Computed values

1. CoRh4Zn2Sn [P4/mmm]: r2SCAN ρλ product along the least favorable axis 26.5 ×10⁻¹⁶ Ω m², charge-current spin polarization Pj 47 %
2. TiTeF8 [I-42m]: r2SCAN+rVV10 mass density 3.62 g/cm³, formation energy with respect to competing phases 241 meV per atom, cohesive energy of the solid 4.17 eV/atom
3. CdInPS [R3m, rhombohedral]: G0W0@r2SCAN (with r2SCAN's spin-orbit coupling added) theoretical minimum direct band gap (G0W0+SOC) 1.61 eV, theoretical ΔEg (direct minus fundamental, SOC-corrected G0W0) 0.00 eV
4. intermetallic Au4In2Bi3 [C2/m, monoclinic]: r2SCAN+rVV10 shortest Au–In distance 2.75 angstrom, smallest gold–gold separation d_min 2.79 angstrom, shortest Au–Bi distance 2.89 angstrom
5. Sr2HI2 [P-4m2, tetragonal]: rev-vdW-DF2 mass density 4.70 g/cm³, formation energy with respect to competing phases 55 meV per atom
6. half-Heusler YPdSb [F-43m, cubic], Sn-on-Sb substitution: r2SCAN with HSE06 band edges (remark: Its formation energy is below zero at every Fermi level, so either the crystal takes up this defect in bulk, or a competing phase that would limit it isn't listed) (0/−) level relative to the valence band maximum 0.01 eV, (0/−) level's depth below the conduction band minimum 0.42 eV
7. Rb2YNpO6 (rubidium yttrium neptunium oxide) [Fm-3m, cubic]: r2SCAN B/G 1.75, speed of sound (longitudinal) 5.67 km/s, transverse sound velocity 3.23 km/s, Debye velocity 3.59 km/s, Debye temperature θD 425 K, κL,min 1.1 W m-1 K-1
8. CsNaMoS4 (cesium sodium molybdenum sulfide) [P21/m, monoclinic]: r2SCAN+rVV10 energy separation between the two highest valence bands 0.04 eV
9. Hf2TeS6 [C2/m, monoclinic], electrons in the conduction band: HSE06 + SOC Seebeck coefficient at 600 K and a carrier concentration of 1e+18 cm⁻³ -585 μV K⁻¹, Seebeck coefficient at 600 K and a carrier concentration of 1e+19 cm⁻³ -386 μV K⁻¹, Seebeck coefficient at 600 K and a carrier concentration of 1e+20 cm⁻³ -193 μV K⁻¹, Seebeck coefficient at 600 K and a carrier concentration of 1e+21 cm⁻³ -81 μV K⁻¹
10. BiN2F5 [Immm, orthorhombic]: r2SCAN+rVV10 average frequency weighted by the Bi partial VDOS 146 cm^-1, average frequency weighted by the N partial VDOS 486 cm^-1, average frequency weighted by the F partial VDOS 275 cm^-1
11. AuScTe2 (gold scandium telluride) [I-42d, tetragonal]: PBEsol (remark: doubtful) relative permittivity εr (electronic contribution, averaged over directions) 12.07, isotropically averaged refractive index n(λ → ∞) 3.474
12. rhombohedral perovskite LaAlO3, N–H complex (N_{O}–H_{i}): r2SCAN metastable (4+/3+) level relative to the valence band maximum 0.14 eV, metastable (+/0) level relative to the valence band maximum 0.41 eV
13. MgPd2Pt5 [I4/mmm]: r2SCAN electron occupation of the 4d subshell per palladium atom 9.3, occupied Pd 4d band center relative to the Fermi level -2.69 eV, electron occupation of the 5d subshell per platinum atom 9.0, occupied Pt 5d band center relative to the Fermi level -3.32 eV
14. CsCaPSe4 [P21/m]: HSE06 theoretical band gap Eg 2.57 eV
15. intermetallic Zr2Pd2AlBi [I-42d, tetragonal], hole-type charge carriers: HSE06 + SOC maximum PF/τ at 300 K 15 ×10¹⁰ W/(m K² s), maximum PF/τ at 600 K 36 ×10¹⁰ W/(m K² s), maximum PF/τ at 900 K 47 ×10¹⁰ W/(m K² s)
16. Ta2Ge [Pnma], dilute B solute on Ge's site: r2SCAN enthalpy of dissolution per solute atom at saturation 1.05 eV, volume change -8.6 Å³ per solute atom
17. TlVO3 (thallium vanadium oxide) [Pbcm, orthorhombic]: r2SCAN + SOC valence-band spin-splitting energy 0.00 meV, linear spin-splitting coefficient for holes 0.00 eV Å, conduction-band spin splitting 0.00 meV, spin-splitting parameter α of the conduction band 0.00 eV Å
18. RhPb on GaN(000-1): r2SCAN with HSE06 band edges (remark: this method failed its lab check) n-type barrier height 2.63 eV, p-type barrier height 0.52 eV
19. GaN (gallium nitride), Si–Sn complex (Si_{Ga}–Sn_{Ga}): r2SCAN (remark: at or just beyond a band edge in HSE06) (2+/0) level relative to the valence band maximum 2.60 eV
20. PuOs3B2 (plutonium osmium boride) [P6/mmm, hexagonal]: r2SCAN abs. cross section per particle volume (small sphere in water, 400–700 nm) 13 μm²/μm³, abs. cross section per particle volume (small sphere in water, 700–1350 nm) 4.9 μm²/μm³
21. K3Li2F6 (potassium lithium fluoride) [Fmmm, orthorhombic]: r2SCAN electron occupation of the 3p subshell per potassium atom 6.0, occupied K 3p band center relative to the Fermi level -9.47 eV, electron occupation of the 2p subshell per fluorine atom 5.7, occupied F 2p band center relative to the Fermi level -1.09 eV
22. CrTiN2 [R-3m]: r2SCAN magnetic moment at the Cr site 2.23 μB, magnetic moment at the Ti site -0.40 μB
23. Sc5HfIr6 [Immm]: r2SCAN orbital-resolved DOS at EF for Sc 3d (eV⁻¹ per Sc atom) 0.21, orbital-resolved DOS at EF for Hf 5d (eV⁻¹ per Hf atom) 0.27, orbital-resolved DOS at EF for Ir 5d (eV⁻¹ per Ir atom) 0.63
24. LiHg2InS4 [I-4]: r2SCAN+rVV10 bulk modulus 51 GPa